Simulation summary

When rhombohedral KIn3Cr2O14H6 (No. 166) is calculated with r2SCAN meta-GGA, the V_zz(K) is -1.17 ×10²¹ V/m², the asymmetry parameter of the electric field gradient at K is 0.00, the abs(C_Q) for K is 1.70 MHz, the maximum potassium nuclear quadrupole resonance (NQR) frequency is 0.852 MHz, the V_zz(In) is 9.13 ×10²¹ V/m² and the asymmetry parameter of the electric field gradient at In is 0.20.
We ran r2SCAN meta-GGA on TiNbRhAu (P4mm) and found that its D(E_F) is 1.02 per eV per atom.